{"compound": "ordered Si₀.₈₇₅Ge₀.₁₂₅", "space_group": "Cm, no. 8", "method": "DFT-LDA", "remark": "doubtful: it includes the strain energy of another functional's geometry", "ΔH_mix from the P63/mmc end members Si and Ge [meV per atom]": 5.916}